Simulation summary

Y₅GaSe₄ (space group I4/m, #87) | r²SCAN | average Bader volume of Y 16.3 Å^3 | average Bader volume of Ga 34.5 Å^3 | average Bader volume of Se 32.1 Å^3
La₂Ni₃Ga (space group Fmmm, #69) | r²SCAN | average Bader volume of La 22.3 Å^3 | average Bader volume of Ni 18.8 Å^3 | average Bader volume of Ga 19.9 Å^3